DFT results

r²SCAN+rVV10 predicts that KCeBr4 (C2/m) has a site moments (Ce) of 1.01 μB.

r²SCAN with spin–orbit coupling gives conduction-band electrons in Ag3InAl2Se6 (I-4) a Seebeck coefficient at 600 K (doping 1e+18 per cm³) of -343 μV/K, a Seebeck coefficient at 600 K (doping 1e+19 per cm³) of -162 μV/K and a Seebeck coefficient at 600 K (doping 1e+20 per cm³) of -46 μV/K.